crystal & symmetry & theory & energy above hull [meV/atom] & cohesive energy [eV/atom] & states at Fermi level [per eV per atom] & unenhanced Sommerfeld coefficient [mJ/(mol K²)] & density [g/cm³] & formation energy with spin-orbit coupling [eV/atom] \\
\hline
ScHf2Zr5 & I4/mmm & DFT-r2SCAN & 106 & 5.57 & 1.44 & 27.12 & 7.70 & 0.077 \\
Ba$_2$GaBiP & P2$_1$/m & r2SCAN+rVV10 & 49 & 3.70 & 0.42 & 4.90 & 5.61 & -0.973 \\